{"formula": "amorphous Ge30Sb16As8Te46", "xc": "r²SCAN with HSE06's shift", "remark": "a learned potential made the glass", "RI at 1550 nm": 4.794}
{"formula": "amorphous Sb37Ge31Se32", "xc": "r²SCAN with HSE06's shift", "remark": "a learned potential made the glass", "RI at 1550 nm": 4.798}
{"formula": "Sn8Ge23Sb22Se47 glass (at.%)", "xc": "r²SCAN with HSE06's shift", "remark": "a learned potential made the glass", "RI at 1550 nm": 4.018}
{"formula": "As45Se55 glass (at.%)", "xc": "r²SCAN with HSE06's shift", "remark": "a learned potential made the glass", "RI at 1550 nm": 2.918}